Computed values

With r²SCAN+rVV10, we obtain for FrAgO in I4/mmm an in-plane (ab) hole effective mass of 5.6 m_0 and an effective mass of holes in the c direction of 0.99 m_0.